Computed values

GaSbO$_4$ (Cmmm, No. 65) was studied in DFT-r2SCAN, where its volume of the unit cell equals 129.2 Å³ and its number of formula units Z equals 2.
MoGeSi (Cmcm) was studied in DFT-PBE, where its volume of the unit cell (12 atoms) equals 173.6 Å³ and its volume per atom equals 14.47 Å³.
Mn2TiSe4 (Cmmm) was studied in DFT-r2SCAN, where its unit-cell volume equals 304.4 Å³, its number of atoms in the cell equals 14 and its volume per atom equals 21.74 Å³.
Within DFT (LDA), K2RbOCl (No. 127) is found to have a unit-cell volume of 251.0 Å³ and a number of formula units Z of 2.
Within r²SCAN+rVV10, Ba$_3$Mn$_2$O$_5$Br (P4/mmm, No. 123) is found to have a cell volume V (Z = 1) of 195.9 Å³ and a volume per atom of 17.81 Å³.
Within SevenNet-0 (machine-learned potential), RuRh$_3$Ni$_2$ (C2/m, No. 12) is found to have a unit-cell volume of 158.1 Å³ and a number of atoms in the cell of 12.
In$_2$SnSTe$_2$ (P3m1, No. 156) was studied in DFT-r2SCAN, where its volume of the unit cell equals 172.2 Å³ and its number of formula units Z equals 1.
Within r²SCAN+rVV10, Rb$_4$Cd$_3$SnCl$_{12}$ (Im-3m, No. 229) is found to have a unit cell volume (Z = 2) of 1162 Å³.
Within DFT-PBEsol, ZrCuGeP (P4/nmm) is found to have a cell volume V of 122.0 Å³ and a number of atoms in the cell of 8.
CsSbBr$_6$ (C2/c, No. 15) was studied in DFT-r2SCAN, where its conventional cell volume (Z = 4) equals 1148 Å³.
Ti2W4CdBi2 (I4/mmm) was studied in DFT-r2SCAN, where its unit cell volume equals 367.7 Å³ and its number of atoms in the cell equals 18.
Ta$_4$As$_5$P$_3$ (P1, No. 1) was studied in DFT-r2SCAN, where its volume of the conventional unit cell equals 206.7 Å³ and its number of atoms in the cell equals 12.